Computed values

AlNa2Br5 [Cmcm, #63] was studied in r²SCAN+rVV10, where its energy offset between the first and second valence bands equals 0.00 eV. Within MACE-MPA-0+D3(BJ) (machine-learned potential), In2Al2STe3 [P3m1] (-1% biaxial strain in the (0001) plane) is found to have a cell volume per atom of 30.5 Å³/atom. CoNi6Zn [P4/mmm] was studied in r2SCAN, where its Co 3d projected DOS at the Fermi level (states/eV per Co atom) equals 1.28, its Ni 3d projected DOS at the Fermi level (states/eV per Ni atom) equals 0.57 and its Zn 3d projected DOS at the Fermi level (states/eV per Zn atom) equals 0.012. Sn5Zn [Cmmm, #65] was studied in r2SCAN (remark: doubtful: it relaxed to a cell whose proportions differ from the given one's by over 8%), where its lowest q = 0 optical phonon frequency ν_opt (minus sign if imaginary) equals -45.36 cm⁻¹. Within r2SCAN, Ti3CSe3 [P2_1/m, #11] is found to have a C46 of -1.0 GPa. Within r2SCAN, TiNaRbO3 [C2/c, #15] (at 600 K) is found to have an a-axis κph within one 100 nm crystallite of 1.6 W/m-K, a b-axis κph within one 100 nm crystallite of 1.3 W/m-K and a single-grain lattice thermal conductivity κl (c axis, 100 nm grain) of 3.6 W/m-K. MgZr4N5 [C2/m] was studied in r2SCAN, where its lowest plasma energy Ep over electric-field directions equals 4.62 eV, its intermediate principal plasma energy normalized to the largest equals 0.81, its solar-weighted absorptance of a planar surface equals 32 %, its luminous transmittance in daylight (200 nm film) equals 0.00 %, its plasmonic FOM (−Re ε/Im ε) at 555 nm equals 1.91 and its reflectance R at λ = 555 nm equals 70 %. In on C's site in 4H-SiC [P63mc] (site 2b at 1/3 2/3 0.44, in the growth that favours it most) was studied in r²SCAN with HSE06 band edges (remark: further charges may be stable), where its midgap formation energy equals 9.10 eV. Rh3Ce7 [P6_3mc, #186] was studied in r2SCAN, where its EFG Vzz (Rh) equals -12.4 ×10²¹ V/m² and its asymmetry parameter η of the Rh EFG tensor equals 0.87. Al3PdIr2Sc3 [P-62m, #189] was studied in r2SCAN, where its bare plasma frequency ωpl equals 4.02 eV, its Fermi velocity vF (rms) equals 4.20 ×10⁵ m/s, its ρ0λ product equals 14.0 ×10⁻¹⁶ Ω m², its minimum unscreened plasma frequency equals 2.60 eV, its ωp,max equals 5.92 eV and its electrical resistivity times electron mean free path (ρ·λ) for transport along the best axis equals 6.35 ×10⁻¹⁶ Ω m². Within r²SCAN+rVV10, the Y2Si2O7(110)/AlAs(110) interface is found to have a work of separation of 0.97 J m-2, a shortest interatomic distance across the interface of 1.75 angstrom and an interface dipole Δ of -1.43 eV. Ag6CaSr [Pmm2, #25] was studied in r2SCAN, where its bulk elastic modulus equals 40 GPa. Within r²SCAN+rVV10, Zr2TeS3 [C2/m, #12] (at 300 K) is found to have a frequency below which phonons contribute 50% of κL in 100 nm grains of 55 cm⁻¹ and a frequency below which phonons contribute 90% of κL in 100 nm grains of 127 cm⁻¹. Within r2SCAN, CsB3O5 [P212121] is found to have a largest longitudinal component of the piezoelectric stress tensor in any direction of 0.07 C/m², a maximum longitudinal piezoelectric strain constant of 1.8 pC/N, a maximum shear piezoelectric coefficient d of 6.2 pC/N, an absolute value of the hydrostatic piezoelectric modulus dh of 0.0 pC/N, a maximum longitudinal piezoelectric voltage coefficient of 34.4 mV m/N and a largest squared electromechanical coupling coefficient for thickness vibration of 0.2 %. TiSnS3 [Pnma] was studied in HSE06+SOC, where its intrinsic Seebeck coefficient along the a axis at 600 K equals 667 uV/K, its intrinsic Seebeck coefficient along the a axis at 900 K equals 450 uV/K, its b-axis Seebeck coefficient αb (undoped, T = 600 K) equals -237 uV/K, its b-axis Seebeck coefficient αb (undoped, T = 900 K) equals -160 uV/K, its intrinsic Seebeck coefficient along the c axis at 600 K equals 682 uV/K and its intrinsic Seebeck coefficient along the c axis at 900 K equals 488 uV/K. Al2HfSc5 [Pbam, #55] was studied in r2SCAN, where its mean Bader charge on scandium atoms equals 1.01 e, its mean Bader charge on hafnium atoms equals -0.95 e and its mean Bader charge on aluminum atoms equals -2.04 e. NaNi2RuO6 [R3] was studied in r²SCAN+U, where its density of states effective mass for electrons equals 6.7 m0, its NC (300 K) equals 4.3e+20 per cm³, its energy offset of the next same-spin conduction band equals 0.14 eV, its exchange splitting between the conduction band minima of the two spin channels equals 0.70 eV, its mh* equals 9.2 m0 and its DOS effective mass m*_DOS (holes) equals 16 m0. Within r²SCAN+SOC, SnZn2Rh4Ni [P4/mmm, #123] is found to have a magnetocrystalline anisotropy K of -0.82 MJ/m³, an E_MAE of -0.57 meV per magnetic atom and a μ₀M_spin of 0.25 T. orthorhombic Ca2Ge was studied in vdW-DF3-opt2, where its E_f equals -0.69 eV atom⁻¹. Within r2SCAN, Zn2PdZr [Cmcm, #63] is found to have an unscreened Drude plasma energy of 3.90 eV, a lowest principal unscreened plasma frequency of 3.71 eV, an energy of the lowest-lying plasmon of 13.83 eV, a plasmonic FOM (−Re ε/Im ε) at 633 nm of 0.05, a solar absorptivity of the opaque material of 39 % and a visible light transmittance of a 10 nm film of 24 %. NdRbP4O12 [C2/c, #15] (at 600 K) was studied in r2SCAN, where its median mean free path of heat-carrying phonons equals 3.0 nm, its median velocity of the phonons responsible for heat conduction equals 2.1 km s⁻¹ and its median τ of heat-carrying phonons equals 1.6 ps. Within SevenNet-0+D3(BJ) (machine-learned potential), HgMnMg2Te4 [P3m1, #156] (remark: not the ground state) is found to have a lowest q = 0 optical phonon frequency ν_opt (minus sign if imaginary) of 16.30 cm⁻¹. Within r2SCAN, MoNb5 [Cmmm, #65] (-1.2% uniaxial strain along [010]) is found to have an electronic DOS in a window of about ±0.2 eV centered on the Fermi energy of 1.218 states/eV per atom, a strain energy of -0.030 meV atom⁻¹ and a σ_uniaxial (tensile > 0) of -0.086 GPa. Within r²SCAN+SOC, AgCa3O4 [Cmmm, #65] is found to have an Ag orbital moment for magnetization along the b axis of 0.006 Bohr magnetons and an Ag orbital magnetic moment (spin quantization axis along a) of 0.079 Bohr magnetons. Within r²SCAN with HSE06 band edges, a lanthanum monovacancy in RhYLa2O6 [P2_1/c, #14] (remark: further charges may be stable) is found to have an unpaired electron count at charge -2 of 1 and an unpaired electron count at charge -3 of 0.00. CuMg2Sc [I4/mmm, #139] was studied in r2SCAN, where its closest Sc–Cu contact distance equals 2.71 angstrom, its closest Mg–Cu contact distance equals 2.76 angstrom and its distance between nearest magnesium atoms equals 3.16 angstrom. CrPd6Zn [P4/mmm] (spins up-up-down) was studied in r2SCAN, where its net magnetization equals 0.09 Bohr magnetons per atom. Within r²SCAN+rVV10, the SrHCl(001)/LaOS(201) interface is found to have a work of separation of 0.568 J m-2, a shortest interatomic distance across the interface of 2.56 angstrom and an interface dipole Δ of 0.277 eV. CrCu2S4 [I-42m, #121] was studied in optB88-vdW (remark: doubtful: the gap is so narrow that the bands may be inverted), where its hole effective mass mh* harmonically averaged over directions equals 0.754 m0. Within r2SCAN, Zr7Mg2 [P-31m, #162] is found to have an EFG Vzz (Mg) of -1.07 ×10²¹ V/m², an asymmetry parameter η of the Mg EFG tensor of 0.00, an absolute value of eQV_zz/h at the magnesium nucleus of 5.14 MHz and a highest pure quadrupole resonance frequency of magnesium of 1.54 MHz. Cr2MnNa3O6 [C2/m, #12] was studied in r²SCAN+U, where its electron m* (∥ b) equals 8.4 m0, its me* (3° from a*) equals 17 m0 and its electron effective mass along a direction 3° from [001] equals 38 m0. Within r2SCAN, In4S5 [I4/m, #87] (wavelength: 633, thickness: 10) is found to have an a* (+ red, − green) of 3, a b* (yellowness/blueness) of -17, a chroma of 17, a solar-weighted absorptance of a planar surface of 55 %, a luminous transmittance in daylight (10 nm film) of 78 % and a width of the energy window where the principal components of Re ε differ in sign of 0.00 eV.